DFT results

[DFT (PBEsol)] Mg4S2SeTe (P3m1, #156), +2% (0001) biaxial strain, out-of-plane dimension fixed: static dielectric constant κ = 8.0
[DFT (PBEsol)] Cs2KAlCl6 (Fm-3m, #225): B0 = 21 GPa
[r2SCAN with HSE06 band edges] C40 CrSi2 (P6222), interstitial H, in the growth that favours it most: formation energy (charge +1, Fermi level at VBM) = 1.77 eV, formation energy (charge 0, Fermi level at VBM) = 2.72 eV, formation energy (charge -1, Fermi level at VBM) = 4.76 eV
[r2SCAN meta-GGA] Zr2TiNi2Pd2As4 (Pm, #6): main component Vzz of the EFG tensor at Ti = 0.72 ×10²¹ V/m², EFG asymmetry parameter η at the Ti site = 0.96, absolute value of the nuclear quadrupole coupling constant of titanium = 4.28 MHz, highest NQR transition frequency for Ti = 0.827 MHz
[r2SCAN+rVV10] Nd5Bi4Te (I4/m, #87): shear modulus μ = 35 GPa, E-modulus = 87 GPa
[r2SCAN meta-GGA] W2MnFe3 (P63/mmc): d ln μ/d ln V of the magnetic moment μ = 2.12, bulk modulus (K) = 223 GPa
[r2SCAN meta-GGA] Ba3BO4F (I4/mcm, #140): formation energy from the elements = -3.06 eV per atom
[r2SCAN meta-GGA] Zr2In3 (Fdd2, #43): unscreened intraband plasma energy = 3.10 eV, lowest bare plasma energy over all polarisations = 2.54 eV, lowest volume plasmon energy Ep = 13.63 eV, total solar absorptance of an opaque surface = 47 %, daylight transmittance of a 10 nm film = 25 %, hyperbolic bandwidth = 0.00 eV
[r2SCAN+rVV10] orthorhombic perovskite NaMgF3(010) deposited on orthorhombic Bi2TeO5(100): separation work = 0.80 J/m2, shortest distance across the interface = 2.12 Å, interfacial dipole energy = 0.43 eV
[v2-sregTM] ordered Sn0.5Ge1.5Pb3 (I-4m2, #119), biaxial ε∥ = +1.5%, (001) plane: density of states N(E) averaged over approximately EF ± 0.2 eV = 0.229 states/eV per atom
[r2SCAN meta-GGA] B1 chromium monocarbide, biaxial ε∥ = -1.6%, (110) plane: calculated E_gap = 0.00 eV
[r2SCAN+U] V0.5Sn0.5O2 (Pmma), random alloy: formation energy from the elements = -2.18 eV per atom
[r2SCAN meta-GGA] bixbyite indium(III) oxide (Ia-3, #206), complex of a substitutional Zr impurity at the In site and an In monovacancy (Zr_In–V_In): metastable acceptor ionization energy (0/−1) = 1.01 eV, metastable charge-state transition level (−1/−2) referenced to the VBM = 0.83 eV
[r2SCAN meta-GGA] HfPd3Au2 (Cmmm, #65): V/N = 16.4 Å³ per atom
[DFT-LDA] SnI2 (P3m1), on the lattice of PbI2 (remark: without LO-TO splitting): highest optical phonon frequency at Γ = 153 cm^-1
[r2SCAN+rVV10 with HSE06 band edges] InAsS3 (Pnma, #62), As on the In site (As_In) (remark: further charges may be stable): number of unpaired spins in charge state +2 = 0.00, number of unpaired spins in charge state +1 = 1, number of unpaired spins in charge state 0 = 0.00